## Sr2Sb2O7 weberite
a search for surface states (r²SCAN) results
calculated energy depth to which empty surface states extend into the bandgap: 0.00 eV
calculated in-gap extent of occupied surface states above the bulk VBM: 0.87 eV
calculated portion of the bandgap spanned by surface states: 0.87 eV